{"compound": "LiNiAl2", "space_group": "P63/mmc, #194", "method": "r2SCAN meta-GGA", "bulk modulus B [GPa]": 95}